Calculated properties

Sr₆P₂ON [C2/m, no. 12] by r²SCAN+rVV10 -> E above hull 107 meV per atom, cohesive energy 4.02 eV per atom, density of states at the Fermi level 0.26 per eV per atom, unrenormalised electronic heat capacity coefficient 6.1 mJ/(mol K²), volumetric mass density 4.15 g/cm3